First-principles data

According to Meep, on r2SCAN with the gap of HSE06, K2NaTlO3 (space group P21/c, #14) has a metalens zone efficiency at 365 nm of 23 %. At the Meep, on r2SCAN with the gap of G0W0 from r2SCAN level, BiScO3 (space group C2/c) (gap: G0W0, wavelength: 365, pitch: 164, height: 292) shows a metalens zone efficiency at 365 nm of 82.5 %.